Calculated properties

r²SCAN run on TaBa₃KO₆ (space group R3̄c) finished: computed band gap = 4.0 eV
HSE run on C₁₄H₁₆Cl₂N₂O₆ (space group P1̄) finished: computed least direct gap = 2.49 eV, computed band gap with spin-orbit coupling = 2.48 eV